Simulation summary

| formula | space group | theory | resistivity at 300 K (a) [μΩ cm] | resistivity at 300 K (c) [μΩ cm] |
|---|---|---|---|---|
| AuIrSn2 | P-3m1 | PBEsol+SOC | 11 | 36 |